{"compound": "intermetallic La3Ag5Zn6", "space_group": "C2/m", "system": "neutral carbon interstitial defect (C_{i}), 28-atom cell", "method": "HSE06", "density of states within about 0.4 eV of the Fermi energy [states/eV per atom]": 0.422}
{"compound": "Ba2AlF7 (barium aluminum fluoride)", "space_group": "C2/c", "method": "r²SCAN + SOC", "magnitude of the valence-band spin splitting [meV]": 0.00, "valence-band spin-splitting constant [eV Å]": 0.00, "magnitude of the conduction-band spin splitting [meV]": 0.00, "spin-splitting strength α in the conduction band [eV Å]": 0.00}